{"compound": "Ca2VO4", "space_group": "Pbam, No. 55", "method": "r2SCAN+U", "width of the magnon spectrum [meV]": 58}
{"compound": "Ba2GdO4", "space_group": "I4/mmm, No. 139", "method": "DFT-r2SCAN", "width of the magnon spectrum [meV]": 37}
{"compound": "Ti2PtAuAl2", "space_group": "P-6m2", "method": "DFT-r2SCAN", "width of the magnon spectrum [meV]": 310}